Computed values

| compound | space group | theory | intrinsic ferroelectric switching field Esw [MV/cm] |
|---|---|---|---|
| Lu3AlO6 | Cmc2_1, orthorhombic | a switching path (energies and Berry phases in r²SCAN+rVV10) | 307.3 |